Calculations on SrPt2In2 in I4/mmm, #139 with PBEsol yield a ρλ figure of merit for basal-plane transport of 10.49 10⁻¹⁶ Ω m², a ρλ product along [001] of 14.36 10⁻¹⁶ Ω m², a Hill-averaged Poisson ratio of 0.391, a polycrystalline longitudinal sound velocity of 3.430 km s⁻¹, an aggregate shear-wave velocity VS of 1.453 km s⁻¹ and a Debye temperature from elastic wave velocities of 172.9 K.

With PBEsol, we obtain for YPd2AlGa2 in P-3m1, #164 a ρλ figure of merit for basal-plane transport of 10.17 10⁻¹⁶ Ω m², a ρλ product along [001] of 13.71 10⁻¹⁶ Ω m², a Hill-averaged Poisson ratio of 0.340, a polycrystalline longitudinal sound velocity of 4.614 km s⁻¹, an aggregate shear-wave velocity VS of 2.272 km s⁻¹ and a Debye temperature from elastic wave velocities of 293.4 K.